WMoCr2Rh6 (Amm2) | r2SCAN meta-GGA | total magnetization per formula unit 0.00 Bohr magnetons
Pt₂Sc₅Sb (I4/mcm) | DFT (PBEsol) | total magnetization per formula unit 0.00 Bohr magnetons
RuBi₇Sb₂₄S₄₈ (Cm) | r2SCAN+rVV10 | total magnetization per formula unit 0.00 Bohr magnetons
MnTi₂Zr (P4/mmm) | r2SCAN meta-GGA | total magnetization per formula unit 0.00 Bohr magnetons